Crystal, System, Functional, Remark, Association energy (isolated defects minus complex) for In_Hf^1- + Cu_i^1- -> (In_Hf-Cu_i)^2- [eV]
monoclinic hafnia, In-Cu pair (In_Hf–Cu_i), r2SCAN, the host may rearrange around In_Hf–Cu_i(-2), 0.15